| Crystal | Symmetry | Case | Theory | Remark | Result |
|---|---|---|---|---|---|
| AuSe2Br6 | P-1 | - | r2SCAN+rVV10 shifted to the HSE06 gap | - | long-wavelength refractive index 3.06; ε∞ 9.33; refractive index n (λ = 589 nm) 2.79; Δn (long-wavelength limit) 1.502; Δn(589 nm) 1.320; photon energy hν at the 1 per micron onset of direct absorption 1.02 eV |
| Ag3FeTi8 | P4/mmm, no. 123 | - | r2SCAN meta-GGA | - | unscreened free-electron (Drude) plasma energy 2.98 eV; minimum principal-axis bare plasma energy ħω_p,min 1.91 eV; lowest volume plasmon energy Ep 11.44 eV; negative of the ratio of the real to the imaginary part of the permittivity at 633 nm 0.00; solar absorptance at zero transmittance 40 %; light transmittance τv of a 10 nm layer 16 % |
| CoFe14Cr | Cmmm, no. 65 | - | r2SCAN meta-GGA | - | cell volume per atom 11.7 Å^3/atom |
| Na5Nd4Si4O16F | I-4 | F vacancy | r2SCAN with HSE06 band edges | further charges may be stable | number of unpaired electrons per defect of charge +1 0.00; number of unpaired electrons per defect of charge 0 1; number of unpaired electrons per defect of charge -1 0.00 |
| zinc-blende InP | F-43m | Mg on In's site next to S on P's site | r2SCAN meta-GGA | - | binding energy of the complex (positive if bound) for Mg_In^- + S_P^+ → (Mg_In–S_P)^0 0.60 eV |
| Sr2CaPbTe4 | P2/m | - | r2SCAN meta-GGA | - | static relative permittivity 17.3 |
| Tl2GeCl2F4 | C2/m | - | r2SCAN+rVV10 | - | average Bader volume of Tl 27.9 Å3; average Bader volume of Ge 6.3 Å3; average Bader volume of Cl 25.5 Å3; average Bader volume of F 14.5 Å3 |
| Cu2MgGeTe4 | I-42m | - | HSE06 hybrid DFT | - | calculated min. direct gap 0.92 eV |
| SnCa2SbN | P4/mmm, no. 123 | - | HSE06 hybrid DFT | - | calculated band gap 0.00 eV |
| NaICl2 | C2/c | +2% biaxial strain in the (001) plane, other dimensions held | HSE06 hybrid DFT | - | average distance from each atom to its closest neighbor 2.621 angstrom; smallest first-neighbour distance of sodium 2.787 angstrom; longest Na–neighbour distance in the first coordination sphere 3.087 angstrom |
| AuCu3-type Sn3Pr | - | - | r2SCAN meta-GGA | - | compression modulus 60 GPa |
| MgHfNi4 | F-43m | neutral Hf-on-Mg antisite, 24-atom cell | r2SCAN meta-GGA | - | mean radial shift ⟨Δr⟩ of the defect's first neighbours (negative if inward) 0.004 angstrom; maximum host-atom displacement 0.066 angstrom |